r²SCAN predicts that a (011) slab of Ca3SiO (space group Imma) (terminated by half a plane of O, with 2 Ca beneath, from the bulk band edges) has a CBM depth below vacuum of 2.85 eV.
HISS predicts that the (11-20) surface of SnSi8C (space group R3m) (5.6 Å film) (remark: doubtful) has a CBM depth below vacuum of 4.45 eV.
r2SCAN+rVV10 predicts that the (10-1) surface of Sb3AsTe6 (space group P21/m) (ending in Te over Sb, Te and Sb, from the bulk band edges) has a CBM depth below vacuum of 4.44 eV.
r²SCAN gives a (110) slab of KLiZnP2O7 (space group Pmc21) (terminated by half a plane of K, with 2 O beneath, from the bulk band edges) a CBM depth below vacuum of 1.59 eV.